DFT results

Zr$_{2}$Se$_{2}$S in R$\bar{3}$m by r2SCAN+rVV10 → total magnetization 0.00 μB per formula unit
KFeSiO$_{4}$ in P31c by HSE06 hybrid DFT → total magnetization 0.00 μB per formula unit
WFe$_{4}$ in I4/mmm by HISS (remark: doubtful: it relaxed to a cell whose proportions differ from the given one's by over 8%; another spin order may be lower) → total magnetization 10.87 μB per formula unit
Sr$_{2}$FePt$_{4}$Ge$_{3}$ in P$\bar{4}$m2 by r2SCAN meta-GGA → total magnetization 0.00 μB per formula unit
Mo$_{3}$Ni$_{3}$C in Fd$\bar{3}$m by r2SCAN meta-GGA (remark: the magnetic order is undecided) → total magnetization 0.69 μB per formula unit
bismuth selenoiodide (BiSeI) in P3m1 by rev-vdW-DF2 → total magnetization 0.00 μB per formula unit
magnesium orthosilicate (Mg$_{2}$SiO$_{4}$) in Pbam by HSE06 hybrid DFT → total magnetization 0.00 μB per formula unit
Ni$_{3}$PdSn$_{4}$ in P2$_{1}$/m by r2SCAN meta-GGA → total magnetization 0.00 μB per formula unit
Ca$_{8}$PoS$_{7}$ in R$\bar{3}$m by r2SCAN meta-GGA → total magnetization 0.00 μB per formula unit
Ti$_{3}$Rh in Pm$\bar{3}$n by r2SCAN+rVV10 (remark: the magnetic order is undecided) → total magnetization 0.42 μB per formula unit
TlMnSnBr$_{5}$ in C2/c by r2SCAN+U+rVV10 → total magnetization 0.00 μB per formula unit
MoBe$_{8}$Ge$_{4}$Si$_{3}$P$_{16}$ in I$\bar{4}$ by r2SCAN meta-GGA (remark: the magnetic order is undecided) → total magnetization 2.00 μB per formula unit
TiO2-II in Pbcn by r2SCAN+U → total magnetization 0.00 μB per formula unit
LaOF in Fddd by DFT (PBEsol) → total magnetization 0.00 μB per formula unit
iron(II) bromide (FeBr$_{2}$) in I$\bar{4}$2d by r2SCAN+U+rVV10 → total magnetization 0.00 μB per formula unit
BaPd$_{2}$P$_{2}$ in I4/mmm by DFT (PBEsol) → total magnetization 0.00 μB per formula unit
Fe$_{3}$Co$_{2}$Ni$_{2}$ in Cm by DFT (PBEsol) (remark: another spin order may be lower) → total magnetization 12.41 μB per formula unit
MnNiAs$_{2}$O$_{6}$ in C2/c by PBE+U (remark: another spin order may be lower) → total magnetization 5.0 μB per formula unit
MgCdS$_{2}$ in I$\bar{4}$2d by r2SCANh → total magnetization 0.00 μB per formula unit
Ru$_{4}$Pt$_{4}$Sb in I4$_{1}$/amd by r2SCAN meta-GGA → total magnetization 0.00 μB per formula unit
Rh$_{2}$CoSn in I4/mmm by MVS → total magnetization 2.65 μB per formula unit
CaNdTe2 in P4/nmm by r2SCAN+rVV10 (remark: 4f moments left out) → total magnetization 0.00 μB per formula unit
PbSnGeSe$_{3}$ in P3m1 by r2SCAN+rVV10 → total magnetization 0.00 μB per formula unit
Na7Co2O6 in C2/c by optB86b-vdW (remark: in its own antiferromagnetic order) → total magnetization 0.00 μB per formula unit
arsenic trioxide (As$_{4}$O$_{6}$) in Fd$\bar{3}$m by HSE06 hybrid DFT → total magnetization 0.00 μB per formula unit
CaPdIn$_{4}$ in Cmcm by r2SCAN meta-GGA → total magnetization 0.00 μB per formula unit
Fe6 Ga6 U1 in #71 by r2SCAN meta-GGA → total magnetization 11.51 μB per formula unit
Fe$_{2}$Ir$_{2}$Mn$_{2}$AlGa in P$\bar{4}$m2 by HSE06 hybrid DFT (remark: another spin order may be lower) → total magnetization 16.22 μB per formula unit
Li$_{4}$(BH$_{4}$)Cl$_{3}$ in P31c by r2SCAN meta-GGA → total magnetization 0.00 μB per formula unit
Li$_{4}$Ni$_{3}$Fe$_{3}$Sn$_{2}$O$_{16}$ in Cm by r2SCAN+U → total magnetization 12.00 μB per formula unit
ReRh$_{5}$Ni$_{2}$ in I4/mmm by DFT (PBEsol) (remark: another spin order may be lower) → total magnetization 0.66 μB per formula unit
Pt$_{2}$AlSbO$_{8}$ in Imm2 by r2SCAN meta-GGA → total magnetization 0.00 μB per formula unit